First-principles data

Crystal  Symmetry  Case  Method  Result
rhombohedral GaInPSb(11-20) surface  R3m, #160  film thickness 6.3 Å  DFT (PBEsol)  nearest-neighbor distance averaged over all atoms 2.502 Å; extent of the slab's atomic coordinates along the surface normal 5.169 Å; shortest nearest-neighbor distance 2.370 Å
perovskite TaKO3  -  -3.6% biaxial (001) strain at constant perpendicular cell length  DFT (r2SCAN)  nearest-neighbor distance averaged over all atoms 2.100 Å; shortest Ta–X distance (X in the first shell) 1.926 Å; largest Ta–ligand distance in the first coordination shell 1.998 Å
SnCuAg  -  film with its surfaces parallel to the (001) planes, ~13 Å thick, outermost Sn replaced by Sb  DFT (PBEsol)  nearest-neighbor distance averaged over all atoms 2.689 Å; separation of the outermost nuclei along the surface normal 11.23 Å; minimum distance d_min from a substitution site to any atom in the rest of the slab 2.850 Å
rhombohedral Ga4P2AsSb(11-20) surface  R3m, #160  film thickness 4.1 Å  DFT (PBE)  nearest-neighbor distance averaged over all atoms 2.377 Å; extent of the slab's atomic coordinates along the surface normal 3.087 Å; shortest nearest-neighbor distance 2.314 Å